First-principles data

Formula  Symmetry  Method  States at the Fermi level [per eV per atom]
tetragonal MoNi$_{2}$Rh  I-4m2, no. 119  r2SCAN  0.78